{"formula": "La2Mg4CuAu", "sg": "Amm2", "xc": "r²SCAN", "unscreened Drude plasma energy [eV]": 3.46, "smallest principal value of unscreened ħω_p [eV]": 3.13, "lowest plasmon excitation energy [eV]": 11.09, "−Re(ε)/Im(ε) at a wavelength of 633 nm": 0.51, "solar absorptivity of the opaque material [%]": 36, "luminous transmittance T_lum for a 10 nm thin film [%]": 23}
{"formula": "ScPd6Al5", "sg": "Cmmm", "xc": "r²SCAN", "unscreened Drude plasma energy [eV]": 5.59, "smallest principal value of unscreened ħω_p [eV]": 5.19, "lowest plasmon excitation energy [eV]": 16.69, "−Re(ε)/Im(ε) at a wavelength of 633 nm": 0.29, "solar absorptivity of the opaque material [%]": 36, "luminous transmittance T_lum for a 10 nm thin film [%]": 35}
{"formula": "YRh2Sb2", "sg": "P4/nmm", "xc": "r²SCAN", "unscreened Drude plasma energy [eV]": 3.94, "smallest principal value of unscreened ħω_p [eV]": 3.67, "lowest plasmon excitation energy [eV]": 17.20, "−Re(ε)/Im(ε) at a wavelength of 633 nm": 0.11, "solar absorptivity of the opaque material [%]": 47, "luminous transmittance T_lum for a 10 nm thin film [%]": 35}
{"formula": "SrCa3Mg8", "sg": "R3m", "xc": "r²SCAN", "unscreened Drude plasma energy [eV]": 4.64, "lowest plasmon excitation energy [eV]": 9.87, "−Re(ε)/Im(ε) at a wavelength of 633 nm": 2.9, "solar absorptivity of the opaque material [%]": 21, "luminous transmittance T_lum for a 10 nm thin film [%]": 53, "hyperbolic window width [eV]": 0.00}
{"formula": "La6CO5", "sg": "C2/m", "xc": "r²SCAN", "unscreened Drude plasma energy [eV]": 5.01, "smallest principal value of unscreened ħω_p [eV]": 4.81, "lowest plasmon excitation energy [eV]": 12.64, "−Re(ε)/Im(ε) at a wavelength of 633 nm": 0.42, "solar absorptivity of the opaque material [%]": 38, "luminous transmittance T_lum for a 10 nm thin film [%]": 72}
{"formula": "Ca2ZrTaN4", "sg": "P2/m", "xc": "r²SCAN", "unscreened Drude plasma energy [eV]": 4.36, "smallest principal value of unscreened ħω_p [eV]": 4.05, "lowest plasmon excitation energy [eV]": 1.63, "optical transparency window width ΔE above the plasmon [eV]": 0.96, "solar absorptivity of the opaque material [%]": 58, "luminous transmittance T_lum for a 10 nm thin film [%]": 87}
{"formula": "Zr4RuZn3", "sg": "P4/mmm", "xc": "r²SCAN", "unscreened Drude plasma energy [eV]": 2.25, "smallest principal value of unscreened ħω_p [eV]": 2.16, "lowest plasmon excitation energy [eV]": 14.99, "solar absorptivity of the opaque material [%]": 44, "luminous transmittance T_lum for a 10 nm thin film [%]": 19, "hyperbolic window width [eV]": 0.00}
{"formula": "Y2In3Al3", "sg": "Pmmm", "xc": "r²SCAN", "unscreened Drude plasma energy [eV]": 5.81, "smallest principal value of unscreened ħω_p [eV]": 5.67, "lowest plasmon excitation energy [eV]": 13.24, "−Re(ε)/Im(ε) at a wavelength of 633 nm": 0.17, "solar absorptivity of the opaque material [%]": 34, "luminous transmittance T_lum for a 10 nm thin film [%]": 11}
{"formula": "TaNbMo2", "sg": "P4/mmm", "xc": "r²SCAN", "unscreened Drude plasma energy [eV]": 8.11, "lowest plasmon excitation energy [eV]": 10.98, "−Re(ε)/Im(ε) at a wavelength of 633 nm": 0.17, "solar absorptivity of the opaque material [%]": 33, "luminous transmittance T_lum for a 10 nm thin film [%]": 23, "hyperbolic window width [eV]": 0.00}
{"formula": "Nb3V8Sb", "sg": "P3m1", "xc": "r²SCAN", "unscreened Drude plasma energy [eV]": 2.42, "smallest principal value of unscreened ħω_p [eV]": 1.44, "lowest plasmon excitation energy [eV]": 19.66, "−Re(ε)/Im(ε) at a wavelength of 633 nm": 0.02, "solar absorptivity of the opaque material [%]": 37, "luminous transmittance T_lum for a 10 nm thin film [%]": 14}
{"formula": "TiTa2V2B6", "sg": "Cmmm", "xc": "r²SCAN", "unscreened Drude plasma energy [eV]": 3.54, "smallest principal value of unscreened ħω_p [eV]": 3.27, "lowest plasmon excitation energy [eV]": 23.33, "solar absorptivity of the opaque material [%]": 43, "luminous transmittance T_lum for a 10 nm thin film [%]": 25, "hyperbolic window width [eV]": 0.00}
{"formula": "Zn8GaAl6", "sg": "P-3", "xc": "r²SCAN", "unscreened Drude plasma energy [eV]": 7.09, "smallest principal value of unscreened ħω_p [eV]": 7.04, "lowest plasmon excitation energy [eV]": 13.94, "−Re(ε)/Im(ε) at a wavelength of 633 nm": 1.7, "solar absorptivity of the opaque material [%]": 13, "luminous transmittance T_lum for a 10 nm thin film [%]": 9}
{"formula": "Y2Pd3AlSi4", "sg": "P-4m2", "xc": "r²SCAN", "unscreened Drude plasma energy [eV]": 4.18, "smallest principal value of unscreened ħω_p [eV]": 2.69, "lowest plasmon excitation energy [eV]": 16.44, "solar absorptivity of the opaque material [%]": 47, "luminous transmittance T_lum for a 10 nm thin film [%]": 26, "hyperbolic window width [eV]": 0.00}
{"formula": "NiAs-type NbS", "xc": "r²SCAN", "unscreened Drude plasma energy [eV]": 6.33, "smallest principal value of unscreened ħω_p [eV]": 6.10, "lowest plasmon excitation energy [eV]": 22.60, "−Re(ε)/Im(ε) at a wavelength of 633 nm": 0.29, "solar absorptivity of the opaque material [%]": 32, "luminous transmittance T_lum for a 10 nm thin film [%]": 22}
{"formula": "Ca8Rh2Sn", "sg": "C2/m", "xc": "r²SCAN", "unscreened Drude plasma energy [eV]": 2.20, "smallest principal value of unscreened ħω_p [eV]": 1.90, "lowest plasmon excitation energy [eV]": 9.67, "−Re(ε)/Im(ε) at a wavelength of 633 nm": 0.20, "solar absorptivity of the opaque material [%]": 47, "luminous transmittance T_lum for a 10 nm thin film [%]": 38}
{"formula": "ScTaFe2", "sg": "Fm-3m", "xc": "r²SCAN", "unscreened Drude plasma energy [eV]": 3.42, "lowest plasmon excitation energy [eV]": 11.25, "solar absorptivity of the opaque material [%]": 44, "luminous transmittance T_lum for a 10 nm thin film [%]": 19, "average interband contribution to Im(ε) in the 800–2500 nm range": 35}
{"formula": "La3CBi", "sg": "Pm-3m", "xc": "r2SCAN+rVV10", "unscreened Drude plasma energy [eV]": 4.19, "lowest plasmon excitation energy [eV]": 7.72, "solar absorptivity of the opaque material [%]": 53, "luminous transmittance T_lum for a 10 nm thin film [%]": 55, "average interband contribution to Im(ε) in the 800–2500 nm range": 20}
{"formula": "Zr2TaCu6", "sg": "P6/mmm", "xc": "r²SCAN", "unscreened Drude plasma energy [eV]": 4.71, "smallest principal value of unscreened ħω_p [eV]": 3.90, "lowest plasmon excitation energy [eV]": 15.18, "−Re(ε)/Im(ε) at a wavelength of 633 nm": 0.03, "solar absorptivity of the opaque material [%]": 39, "luminous transmittance T_lum for a 10 nm thin film [%]": 13}
{"formula": "TiCuAu", "sg": "I4mm", "xc": "r²SCAN", "unscreened Drude plasma energy [eV]": 2.55, "smallest principal value of unscreened ħω_p [eV]": 1.67, "lowest plasmon excitation energy [eV]": 11.90, "solar absorptivity of the opaque material [%]": 48, "luminous transmittance T_lum for a 10 nm thin film [%]": 26, "hyperbolic window width [eV]": 0.02}
{"formula": "La2InGa2", "sg": "Cmmm", "xc": "r²SCAN", "unscreened Drude plasma energy [eV]": 3.00, "smallest principal value of unscreened ħω_p [eV]": 2.49, "lowest plasmon excitation energy [eV]": 12.58, "−Re(ε)/Im(ε) at a wavelength of 633 nm": 0.02, "solar absorptivity of the opaque material [%]": 44, "luminous transmittance T_lum for a 10 nm thin film [%]": 22}
{"formula": "Sc4NS3", "sg": "Cmmm", "xc": "r²SCAN", "unscreened Drude plasma energy [eV]": 3.35, "smallest principal value of unscreened ħω_p [eV]": 2.96, "lowest plasmon excitation energy [eV]": 19.36, "−Re(ε)/Im(ε) at a wavelength of 633 nm": 0.65, "solar absorptivity of the opaque material [%]": 51, "luminous transmittance T_lum for a 10 nm thin film [%]": 65}
{"formula": "SrCu5Ga2", "sg": "Immm", "xc": "r²SCAN", "unscreened Drude plasma energy [eV]": 5.68, "smallest principal value of unscreened ħω_p [eV]": 4.78, "lowest plasmon excitation energy [eV]": 12.91, "−Re(ε)/Im(ε) at a wavelength of 633 nm": 2.1, "solar absorptivity of the opaque material [%]": 25, "luminous transmittance T_lum for a 10 nm thin film [%]": 41}
{"formula": "La2MgAu4Sn3", "sg": "P-4m2", "xc": "r²SCAN", "unscreened Drude plasma energy [eV]": 4.17, "smallest principal value of unscreened ħω_p [eV]": 3.91, "lowest plasmon excitation energy [eV]": 11.82, "solar absorptivity of the opaque material [%]": 44, "luminous transmittance T_lum for a 10 nm thin film [%]": 25, "hyperbolic window width [eV]": 0.00}
{"formula": "Hf3Nb2B6", "sg": "Cmmm", "xc": "r²SCAN", "unscreened Drude plasma energy [eV]": 4.32, "smallest principal value of unscreened ħω_p [eV]": 2.93, "lowest plasmon excitation energy [eV]": 21.48, "solar absorptivity of the opaque material [%]": 47, "luminous transmittance T_lum for a 10 nm thin film [%]": 25, "hyperbolic window width [eV]": 0.00}